{"compound": "NiAs-type ScTe", "space_group": "P63/mmc", "method": "DFT (LDA)", "cell volume [Å³]": 94.99, "number of formula units Z": 2}
{"compound": "ZrNb2C3", "space_group": "I4/mmm", "method": "DFT (r2SCAN)", "unit-cell volume [Å³]": 141.7, "number of formula units Z": 2}
{"compound": "YHI2", "space_group": "P63/mmc", "method": "r2SCAN+rVV10", "volume of the conventional unit cell (8 atoms) [Å³]": 212.6}
{"compound": "Ta2Mo3Ni", "space_group": "R-3m", "method": "EAM (force field)", "remark": "doubtful: it relaxed to a cell whose proportions differ from the given one's by over 8%", "cell volume (hexagonal axes) [Å³]": 295.0, "number of atoms in the cell": 18}
{"compound": "MgAgAs-type LuAuSn", "method": "DFT (PBE)", "volume of the conventional unit cell (12 atoms) [Å³]": 295.3}
{"compound": "Ir3NiGeSi3", "space_group": "Pm", "method": "DFT (r2SCAN)", "unit cell volume (Z = 1) [Å³]": 113.1}
{"compound": "Y2Pt2Si3", "space_group": "Cmcm", "method": "DFT (r2SCAN)", "volume of the conventional unit cell [Å³]": 502.6, "number of atoms in the cell": 28}
{"compound": "SOCl2", "space_group": "Cm", "method": "r2SCAN+D4", "unit cell volume (Z = 2) [Å³]": 196.6, "volume per atom [Å³]": 24.57}
{"compound": "K2ScGaF6", "space_group": "Fm-3m", "method": "DFT (r2SCAN)", "volume of the conventional unit cell (Z = 4) [Å³]": 698.0}
{"compound": "Nb4CrN5", "space_group": "C2/m", "method": "DFT (PBE)", "cell volume V (Z = 2) [Å³]": 209.4}
{"compound": "FeCuZn4", "space_group": "P6/mmm", "method": "SevenNet-0 (machine-learned potential)", "conventional cell volume [Å³]": 80.86, "number of atoms in the cell": 6, "volume per atom [Å³]": 13.48}
{"compound": "rock-salt yttrium nitride", "space_group": "Fm-3m", "method": "DFT (PBEsol)", "unit cell volume (8 atoms) [Å³]": 114.5}
{"compound": "Ta5Cr", "space_group": "P4/mmm", "method": "DFT (r2SCAN)", "unit-cell volume [Å³]": 101.7, "number of formula units Z": 1}
{"compound": "Gd2Pd2Bi", "space_group": "P4/mbm", "method": "DFT (r2SCAN)", "cell volume V [Å³]": 231.4, "number of formula units Z": 2, "volume per atom [Å³]": 23.14}
{"compound": "SiSn", "space_group": "I-4m2", "method": "DFT (PBE)", "unit cell volume [Å³]": 87.87, "number of atoms in the cell": 4}
{"compound": "VZnCd2Ga3", "space_group": "C2/m", "method": "PET-MAD-S 1.6 (machine-learned potential)", "conventional cell volume [Å³]": 249.3, "number of atoms in the cell": 14}